First-principles data

Crystal & Symmetry & System & Functional & Chemical isomer shift of Ir relative to iridium metal [mm/s] \\
\hline
IrTlRbF6 & P-31c & recoil-free γ-ray resonance absorption by iridium-193 & r²SCAN & -1.66 \\